SrPdO3 (space group C2/m) was studied in MACE-MPA-0 (machine-learned potential), where its unit cell volume equals 281.6 Å³ and its number of atoms in the cell equals 20. Within OFR2, PtCu (space group P4mm) is found to have a unit cell volume of 79.69 Å³, a number of atoms in the cell of 6 and a volume per atom of 13.28 Å³. Within GGA-PBEsol, Sc2ZrCo (space group Pnma) is found to have a unit cell volume (16 atoms) of 310.6 Å³ and a volume per atom of 19.41 Å³. Within WC, CuAl2-type AgIn2 is found to have a unit cell volume of 267.2 Å³, a number of atoms in the cell of 12 and a volume per atom of 22.27 Å³. Li4Hf3S8 (space group R-3m) was studied in r2SCAN+rVV10, where its unit cell volume (hexagonal axes, 45 atoms) equals 889.6 Å³. Within GGA-PBEsol, CoAu6Al (space group P4/mmm) (remark: not the ground state) is found to have a unit cell volume of 128.0 Å³ and a number of atoms in the cell of 8. AgBGe4N4 (space group P-43m) was studied in GGA-PBEsol, where its unit cell volume equals 297.7 Å³ and its number of formula units Z equals 1. LaCoNb2O7Cl (space group P4/mmm) was studied in r²SCAN, where its unit cell volume (12 atoms) equals 176.6 Å³ and its volume per atom equals 14.71 Å³. Within r²SCAN, Hf2N2S (space group P63/mmc) is found to have a unit cell volume of 142.0 Å³ and a number of formula units Z of 2. Within r²SCAN, NaAlSi (space group P4/nmm) is found to have a unit cell volume of 124.0 Å³ and a number of atoms in the cell of 6. Bi4GeS7 (space group P-3m1) was studied in vdW-DF-cx, where its unit cell volume equals 295.6 Å³, its number of formula units Z equals 1 and its volume per atom equals 24.63 Å³. Li8LuScTi4Te13 (space group P3m1) was studied in r²SCAN, where its unit cell volume (Z = 1) equals 671.8 Å³ and its volume per atom equals 24.88 Å³. Within r2SCAN+rVV10, NaZn5S5I (space group Pca21) is found to have a unit cell volume of 1046 Å³, a number of atoms in the cell of 48 and a volume per atom of 21.80 Å³. Ba2CaIrO6 (space group Fm-3m) was studied in r²SCAN, where its unit cell volume (40 atoms) equals 586.0 Å³. Within LDA, NbRu2Zn (space group Fm-3m) is found to have a unit cell volume (Z = 4) of 223.3 Å³ and a volume per atom of 13.96 Å³. ordered Si0.5Sn0.5 (space group Pnnm) was studied in LDA, where its unit cell volume (8 atoms) equals 211.6 Å³ and its volume per atom equals 26.45 Å³. Within HSEsol, AgAuS (space group Cmcm) is found to have a unit cell volume of 257.2 Å³, a number of formula units Z of 4 and a volume per atom of 21.43 Å³. Within r²SCAN, Ti2Ru3Sb2 (space group R3m) is found to have a unit cell volume (hexagonal axes, Z = 3) of 352.6 Å³. Within OFR2, Ag3Ga (space group Pm-3m) is found to have a unit cell volume (4 atoms) of 65.76 Å³. Cd2Hg2Se3Te (space group P3m1) was studied in HSE, where its unit cell volume equals 245.5 Å³ and its number of formula units Z equals 1. In4P2AsSb (space group Cm) was studied in LDA, where its unit cell volume equals 441.8 Å³, its number of formula units Z equals 2 and its volume per atom equals 27.61 Å³. Within SevenNet-l3i5 (machine-learned potential), CsH2PO4 (space group Fdd2) is found to have a unit cell volume (Z = 8) of 985.8 Å³. Nb2S (space group P4/nmm) was studied in rVV10, where its unit cell volume equals 107.4 Å³, its number of atoms in the cell equals 6 and its volume per atom equals 17.89 Å³. CaLaYAg (space group P4mm) was studied in optPBE-vdW, where its unit cell volume equals 124.3 Å³, its number of formula units Z equals 1 and its volume per atom equals 31.08 Å³.